First-principles data

With r²SCAN, we obtain for rhombohedral Ba2GaO6Ta (space group R-3m, no. 166) a compression modulus of 140 GPa. Calculations on NiNb6S8 (space group P-3) with r2SCAN+rVV10 yield a modulus of rigidity of 52 GPa and an E of 133 GPa. With r²SCAN, we obtain for monoclinic tantalum(V) oxide (Ta2O5) (space group C2/m, no. 12) an energy separation ΔE to the next valence band of 0.07 eV. Calculations on rhombohedral CaCu3S3 (space group R-3, no. 148) with r²SCAN yield a D(E) averaged from about 0.4 eV below to about 0.4 eV above E_F of 0.638 states/eV per atom. Calculations on tetragonal AlGaSb2 (space group I-42d, no. 122) with r2SCAN+rVV10 yield a nearest-neighbour bond length d(Ga–Sb) of 2.65 Å and a nearest-neighbour bond length d(Al–Sb) of 2.66 Å. With r2SCAN+U, we obtain for monoclinic CeO7U2 (space group C2/m, no. 12) an electron m* (∥ b) of 6.1 m₀ and a m_e*[100] of 9.3 m₀. Calculations on orthorhombic Mo5Ta3 (space group Amm2, no. 38) with r²SCAN yield a lattice parameter a of 3.196 Å, a b of 12.78 Å, a c of 6.426 Å, a density ρ of 12.94 g/cm3 and an average nearest-neighbor distance of 2.748 Å. With HSE, we obtain for monoclinic Co2Mg3Y4 (space group P2/m, no. 10) (remark: doubtful: it includes the strain energy of another functional's geometry) a formation energy from the elements of -0.04 eV per atom. Calculations on Zr51P20Ta19Cu10 glass with r²SCAN (remark: a learned potential made the glass; this method failed its lab check) yield a κ_tot at 100 K of 1.65 W/(m·K), a κ_tot at 150 K of 2.35 W/(m·K), a κ_tot at 200 K of 3.01 W/(m·K), a κ_tot at 250 K of 3.67 W/(m·K), a κ_tot at 400 K of 5.66 W/(m·K) and a κ_tot at 500 K of 7.01 W/(m·K). Calculations on amorphous Si68Mg32 oxynitride with 48% N with r2SCAN+rVV10 (remark: a learned potential made the glass) yield a density ρ of 2.90 g/cm3. Calculations on monoclinic AlGaTe2 (space group Cm, no. 8) with PET-OMat-S+D3(BJ) (machine-learned potential) yield a frequency of the lowest Γ-point optical mode (negative values denote imaginary frequencies) of 37.91 cm⁻¹. Calculations on hexagonal IrLaZn (space group P-6m2, no. 187) (+1.6% uniaxial strain along [1-100]) with PET-MAD-S 1.6 (machine-learned potential) yield an average volume per atom of 21.7 A^3/atom. With r²SCAN, we obtain for Sr3Ni3Cu (space group Cmcm) a principal component of the electric field gradient at the copper site of -4.50 ×10²¹ V/m², a copper electric field gradient (EFG) asymmetry parameter of 0.66, a Cu NQCC (absolute value) of 24.0 MHz and a highest nuclear quadrupole resonance frequency of copper of 12.8 MHz. Calculations on monoclinic Ca3Si4Sr5 (space group Pm, no. 6) with diffusion Monte Carlo on cohesion (with LDA's fixed nodes) yield an atomisation energy per atom calculated with diffusion QMC of 3.18 eV per atom. Calculations on La2AuAs2O (space group C2/m) with r²SCAN yield a ∂E_g/∂p of -4.4 meV/GPa, a calculated volume deformation potential of the band gap a_V of 0.34 eV, a calculated dE_g^dir/d ln V of 0.64 eV and an incompressibility K of 77.2 GPa. With r²SCAN, we obtain for orthorhombic La2Pt (space group Cmc21, no. 36) a DOS at the Fermi level (SOC included) of 1.02 per eV per atom and a cohesive energy including spin-orbit coupling of 5.15 eV per atom.